Crystal; Space group; Functional; Remark; Result
Sn₄Sb₂BrCl; P2/m; DFT-LDA; -; "unit cell volume 231.3 Å³; number of formula units Z 1"
Pu₂MgRu; P4/mmm; DFT (PBE); -; "unit cell volume (Z = 2) 184.8 Å³; volume per atom 23.10 Å³"
Cs₂PtNiH₆; P3̄m1; DFT (PBEsol); -; unit cell volume (Z = 1) 164.7 Å³
LaEuRu₄Si₄; P4/mmm; r2SCAN meta-GGA; -; unit cell volume (10 atoms) 176.6 Å³
cubic zinc(II) sulfide; -; r2SCAN+rVV10; -; "unit cell volume 154.7 Å³; number of formula units Z 4"
Mg₆Cu₁₆Si₇; Fm3̄m; r2SCAN meta-GGA; -; "unit cell volume (Z = 4) 1554 Å³; volume per atom 13.40 Å³"
In₄N₂PAs; Pm; r2SCAN meta-GGA; -; "unit cell volume 164.6 Å³; number of formula units Z 1"
La₂SbTe₂; Ibam; r2SCAN+rVV10; -; "unit cell volume 711.4 Å³; number of atoms in the cell 20"
CaSc₆Bi₃; P4mm; r2SCAN meta-GGA; -; unit cell volume (10 atoms) 269.4 Å³
Cs₂NbO₃F; I4mm; r2SCAN meta-GGA; -; "unit cell volume 259.5 Å³; number of formula units Z 2"
LiAsSe₂; R3̄; r2SCAN meta-GGA; -; "unit cell volume (hexagonal axes) 1742 Å³; number of atoms in the cell 72; volume per atom 24.19 Å³"
L12 Fe₃Pd; Pm3̄m; MACE-MPA-0 (machine-learned potential); -; "unit cell volume 51.97 Å³; number of formula units Z 1"
SiGe; P3m1; RPBE; -; "unit cell volume 182.7 Å³; number of atoms in the cell 8"
CSi₅; P3̄m1; PET-OMAD-S (machine-learned potential); -; unit cell volume (Z = 2) 197.9 Å³
A15 Zr₃Au; Pm3̄n; vdW-DF2; -; "unit cell volume 180.3 Å³; number of formula units Z 2"
CsTlO₂; P6₃/mmc; r2SCAN meta-GGA; -; unit cell volume (8 atoms) 146.0 Å³
Bi₂O₂Te (bismuth oxytelluride); I4/mmm; HSE06 hybrid DFT; -; "unit cell volume (Z = 2) 200.5 Å³; volume per atom 20.05 Å³"
GeAs4Se8; F-43m; r2SCAN+rVV10; -; "unit cell volume 1322 Å³; number of atoms in the cell 52"
Ge₂C; P3m1; DFT (PBE); -; "unit cell volume (6 atoms) 92.54 Å³; volume per atom 15.42 Å³"
Sr₂Rh₂GeSi; P4mm; PET-OMat-S (machine-learned potential); -; "unit cell volume 149.6 Å³; number of formula units Z 1"
Ca₂ScTaO₆; Fm3̄m; rSCAN; -; "unit cell volume (Z = 4) 511.6 Å³; volume per atom 12.79 Å³"
CoAlGe; P4/nmm; DFT (PBEsol); -; unit cell volume (Z = 2) 83.11 Å³
Ti2PdCu; P4/mmm; r2SCAN meta-GGA; -; "unit cell volume 59.16 Å³; number of atoms in the cell 4"
WB4; P63/mmc; PBE+D3; -; "unit cell volume 81.30 Å³; number of formula units Z 2"
NbPdGe; P4/nmm; DFT (PBEsol); -; unit cell volume (Z = 2) 97.98 Å³
SnAg4In3; P-6m2; HSEsol; -; "unit cell volume (Z = 1) 165.4 Å³; volume per atom 20.68 Å³"
W₃O₇(PO₄); P2₁2₁2₁; r2SCAN+U; -; "unit cell volume 826.2 Å³; number of formula units Z 4; volume per atom 13.77 Å³"
L12 Pt₃Al; -; MS1; -; unit cell volume (Z = 1) 57.25 Å³
MgBe₂ZnSe₂S₂; P2; mBEEF; doubtful: the cell isn't fully relaxed; "unit cell volume 152.7 Å³; number of formula units Z 1; volume per atom 19.08 Å³"
K₂Sn₂O₃; I2₁3; r2SCAN meta-GGA; -; unit cell volume (Z = 4) 584.6 Å³
Ti₂CuAl₅; P4/mmm; DFT-LDA; -; "unit cell volume 118.4 Å³; number of atoms in the cell 8; volume per atom 14.80 Å³"
Sc₂CoRh₅B₂; P4/mbm; r2SCAN meta-GGA; -; "unit cell volume 260.8 Å³; number of atoms in the cell 20"